Simulation summary

[r2SCAN+U] Co3O3(PO4) (space group R3m): atomic volume = 11 Å³ per atom
[r2SCAN meta-GGA] Li22PdTe12 (space group P-4m2): atomic volume = 23 Å³ per atom
[DFT (PBEsol)] Ga3AlAs2Bi2 (space group P3m1): atomic volume = 27 Å³ per atom
[r2SCAN+U] Ra2MnPuO6 (space group Fmmm): atomic volume = 15 Å³ per atom
[r2SCAN meta-GGA] Cu7Zn (space group Fm-3m): atomic volume = 12 Å³ per atom
[r2SCAN meta-GGA] Y2Co4SiGe (space group Amm2), spins alternating (010) planes: atomic volume = 16 Å³ per atom
[r2SCAN meta-GGA] V4Mo4Cr (space group I4/mmm): atomic volume = 14 Å³ per atom
[r2SCAN meta-GGA] BaZnSb2O5 (space group P4mm): atomic volume = 16 Å³ per atom
[r2SCAN meta-GGA] Sr2Pd7ZnP3 (space group I-4m2): atomic volume = 17 Å³ per atom
[HSE06 hybrid DFT] Cs2MoOBr5 (space group I4mm), -1.5% biaxial strain in the (001) plane: atomic volume = 36 Å³ per atom
[r2SCAN+U] SrCa2CuF8 (space group P-1): atomic volume = 14 Å³ per atom
[DFT (PBEsol)] Ti2MoAlC2 (space group P3m1): atomic volume = 12 Å³ per atom